Computed values

monoclinic Ti2Co2BiSb (No. 6) | r²SCAN | E above hull: 2 meV/atom | cohesive energy (E_coh): 4.40 eV per atom | theoretical density: 8.71 g/cc | heat of formation with spin-orbit effects included: -0.439 eV per atom
Ir2ZrSn (P63/mmc) | r²SCAN | unscreened intraband plasma energy: 4.36 eV | lowest principal unscreened plasma frequency: 3.40 eV | lowest plasmon energy: 13.94 eV | solar absorptance α_s (opaque): 48 % | visible light transmission (VLT) through a 10 nm film: 21 % | width of the hyperbolic frequency range: 0.00 eV
Sb(0001) deposited on Li2O(111) | r2SCAN+rVV10 | film–substrate separation: 3.05 angstrom
BaVO3 (Cm) | r2SCAN+U | single-crystal elastic constant C11: 206 GPa | single-crystal elastic constant C12: 75.3 GPa | single-crystal elastic constant C13: 57.4 GPa | single-crystal elastic constant C22: 211 GPa | single-crystal elastic constant C23: 56.7 GPa | single-crystal elastic constant C33: 249 GPa
hexagonal Ca5Ir3O12 (No. 189) | r²SCAN | calculated E_g (with SOC): 0.00 eV
tetragonal Zr2CuZn (No. 123) | r²SCAN | mean atomic volume: 17.8 Å³ per atom
orthorhombic Cu2Zn (No. 63) | r²SCAN | single-crystal elastic constant C44: 37.5 GPa | single-crystal elastic constant C55: 43.3 GPa | single-crystal elastic constant C66: 42.4 GPa
rhombohedral Ca4ZnIn2 (No. 166) | r²SCAN | imaginary part of the interband dielectric function at 3 eV: 6.6 | imaginary part of the interband dielectric function at 5 eV: 3.0